DFT results

[DFT (r2SCAN)] orthorhombic MgAu2 [Cmcm]: interband contribution to ε2 at 3 eV = 3.9, interband contribution to ε2 at 5 eV = 4.6
[DFT (r2SCAN)] Hf2PdCu3 [P4mm]: elastic modulus c11 = 189 GPa, elastic modulus c12 = 147 GPa, elastic modulus c13 = 115 GPa, elastic modulus c33 = 274 GPa, elastic modulus c44 = 61.9 GPa, elastic modulus c66 = 117 GPa
[DFT (r2SCAN)] tetragonal Zr2Ni2Sn [P42/mnm]: rms thermal displacement of Zr atoms parallel to c at 298 K = 0.070 Å, rms thermal displacement of Zr atoms normal to the c axis at 298 K = 0.072 Å, rms thermal displacement of Ni atoms parallel to c at 298 K = 0.087 Å, rms thermal displacement of Ni atoms normal to the c axis at 298 K = 0.075 Å, rms thermal displacement of Sn atoms parallel to c at 298 K = 0.081 Å, rms thermal displacement of Sn atoms normal to the c axis at 298 K = 0.070 Å
[r2SCAN+rVV10] tetragonal AgPS3 [P42/mnm]: Vzz at the Ag nucleus = -5.65 ×10²¹ V/m², asymmetry parameter of the electric field gradient at Ag = 0.00, Vzz at the P nucleus = -2.90 ×10²¹ V/m², asymmetry parameter of the electric field gradient at P = 0.46
[r2SCAN+rVV10] triclinic C16H28Cu4I4N4O2S2 [P-1]: in-plane conduction-band effective mass = 1.9 mₑ, electron DOS mass mde = 3.0 mₑ, Nc at 300 K = 1.3e+20 cm^-3, energy difference between the first and second conduction bands = 0.11 eV, mh* = 8.3 mₑ, effective mass of holes within the layers = 6.0 mₑ
[hybrid DFT (HSE06)] Li2SiTe3 [Imm2], on the lattice of Li2GeTe3: calculated bandgap = 0.85 eV
[DFT-PBEsol] cubic Fe3Cu [Pm-3m]: D(E) averaged from about 0.2 eV below to about 0.2 eV above EF = 1.006 states/eV per atom, mean Fermi velocity ⟨vF⟩ = 2.881 10⁵ m/s, spin polarisation near the Fermi level = 14.31 %, maximum spin magnetic moment on a single atom = 1.988 Bohr magnetons
[DFT (r2SCAN)] tetragonal Nb2VIr9 [P4/mmm]: interband contribution to ε2 at 0.5 eV = 27, interband contribution to ε2 at 0.75 eV = 38, interband contribution to ε2 at 1 eV = 36, interband contribution to ε2 at 1.25 eV = 49, interband contribution to ε2 at 1.5 eV = 45, interband contribution to ε2 at 2 eV = 47
[DFT (r2SCAN)] monoclinic Sr2Cu2HfS5 [C2/m], (31-1)-oriented surface, outermost layer Cu, subsurface SrS: displacement of surface copper atoms away from the middle of the slab = -0.58 Å
[hybrid DFT (HSE06)] BaSrMgMoO6 [F-43m] (remark: doubtful: it includes the strain energy of another functional's geometry): E_mix (ref. Ba2MgMoO6 and Sr2MgMoO6, both Fm-3m) = 6.226 meV/atom
[DFT-PBEsol] trigonal InGa4AlP6 [P3m1]: wavenumber of the lowest-lying optical phonon at the Brillouin zone centre (negative if imaginary) = 41.87 cm⁻¹
[hybrid DFT (HSE06)] orthorhombic YAgTe2 [Amm2]: calculated SOC-corrected band gap = 0.00 eV
[DFT (LDA)] monoclinic Cs5H3F2 [C2/m], (001) plane strained biaxially by -2.4%: calculated minimum direct band gap = 2.457 eV
[r2SCAN+rVV10] film of orthorhombic IrSi (101) on orthorhombic Cs2S3 (110): shortest interatomic distance across the interface = 2.11 Å, dipole potential step across the interface = 2.10 eV
[DFT (r2SCAN)] K4LaNp3O12 [Im-3m]: energy above the ground-state hull = 24 meV/atom, cohesive energy = 5.69 eV/atom, theoretical density = 6.14 g/cm^3, formation energy with SOC = -2.997 eV/atom
[optB88-vdW] rhombohedral Ba2AuCu [R3m], +2.4% uniaxial deformation along [1-100] (remark: without LO-TO splitting): top zone-centre optical mode = 131 cm⁻¹
[DFT (r2SCAN)] PbMg3SeTe3 [Pmm2] (remark: doubtful: two programs disagree under PBEsol): atomic volume = 35.0 Å³/atom
[DFT (r2SCAN)] half-Heusler ZrPdPb, at a temperature of 300 K: upper cut-off frequency enclosing 50% of the integrated spectral thermal conductivity κ(ω) = 43 cm⁻¹, upper cut-off frequency enclosing 90% of the integrated spectral thermal conductivity κ(ω) = 88 cm⁻¹
[DFT (r2SCAN)] orthorhombic TbNi4Si [Cmmm]: mean Tb on-site force constant = 116 N/m, mean Ni on-site force constant = 147 N/m, mean Si on-site force constant = 164 N/m
[SCAN+rVV10] Li2MnTeO6 [R3], Nb substituting for Te, 1 in 4: net spin magnetization integrated over the cell = 11 Bohr magnetons, maximum spin magnetic moment on a single atom = 2.698 Bohr magnetons
[DFT (r2SCAN)] tetragonal Sr4Cr3O10 [I4/mmm] (remark: not the ground state; doubtful: the cell may not be fully relaxed): atomic volume = 11.9 Å³/atom
[r2SCAN+rVV10] rhombohedral barium arsenide (Ba3As2) [R-3c]: mean Ba Bader volume = 35.0 Å^3, mean As Bader volume = 56.0 Å^3
[r2SCAN+rVV10] monoclinic Rb2GeOSeS [C2/m]: absolute value of the nuclear quadrupole coupling constant of oxygen = 5.81 MHz, highest-frequency O NQR line = 1.57 MHz, Vzz at the Se nucleus = 37.7 ×10²¹ V/m², asymmetry parameter of the electric field gradient at Se = 0.12, Vzz at the S nucleus = 15.8 ×10²¹ V/m², asymmetry parameter of the electric field gradient at S = 0.14
[G₀W₀@PBE] orthorhombic cesium tin triiodide (CsSnI3) [Pnma], structure relaxed with r2SCAN+rVV10 (remark: it relaxed far from the starting structure): calculated minimum direct band gap = 1.41 eV